First-principles data

[r2SCAN+rVV10] K2HAt in Pnma, orthorhombic: minimum K–H interatomic distance = 2.63 Å, minimum K–At interatomic distance = 3.56 Å
[r2SCAN+rVV10] C13H11NO5 in P-1, triclinic: minimum H–O interatomic distance = 1.01 Å, minimum H–N interatomic distance = 1.04 Å, minimum C–H interatomic distance = 1.08 Å, minimum C–O interatomic distance = 1.22 Å, shortest C–C distance = 1.33 Å, minimum C–N interatomic distance = 1.33 Å
[r²SCAN] DyHoCF2 in P3m1: minimum Ho–F interatomic distance = 2.36 Å, minimum Dy–F interatomic distance = 2.38 Å, minimum Ho–C interatomic distance = 2.50 Å
[r²SCAN] Sr3CaTc2N6 in P-3m1: minimum Tc–N interatomic distance = 1.76 Å, minimum Ca–N interatomic distance = 2.38 Å, minimum Sr–N interatomic distance = 2.61 Å
[r2SCAN+rVV10] Sr(OH)2·H2O in Pmc2_1, orthorhombic: minimum O–H interatomic distance = 0.97 Å, minimum Sr–O interatomic distance = 2.60 Å
[r²SCAN] BaCaGdSbO6 in C2/c, monoclinic: minimum Sb–O interatomic distance = 1.97 Å, minimum Gd–O interatomic distance = 2.23 Å, minimum Ca–O interatomic distance = 2.41 Å, minimum Ba–O interatomic distance = 2.71 Å
[r2SCAN+rVV10] CsGdTeS in P-6m2, hexagonal: minimum Gd–S interatomic distance = 2.83 Å, minimum Gd–Te interatomic distance = 3.09 Å, minimum Cs–S interatomic distance = 3.52 Å, minimum Cs–Te interatomic distance = 3.72 Å
[r2SCAN+U] Li4CoMn3O8 in C2/m, monoclinic: minimum Mn–O interatomic distance = 1.92 Å, minimum Li–O interatomic distance = 2.02 Å, minimum Co–O interatomic distance = 2.04 Å
[r²SCAN] Au2AgIn in Pmmn, orthorhombic: minimum Au–Ag interatomic distance = 2.91 Å, minimum Au–In interatomic distance = 2.91 Å
[r²SCAN] Zr5Ga in P4/mmm, tetragonal: minimum Zr–Ga interatomic distance = 2.94 Å, shortest Zr–Zr distance = 3.20 Å
[r2SCAN+rVV10] Tl2BeSnTe4 in I-42m, tetragonal: minimum Be–Te interatomic distance = 2.52 Å, minimum Sn–Te interatomic distance = 2.76 Å, shortest Tl–Tl distance = 3.40 Å
[r²SCAN] Ba4LaMg5 in P4/mmm: minimum La–Mg interatomic distance = 3.49 Å, minimum Ba–Mg interatomic distance = 3.76 Å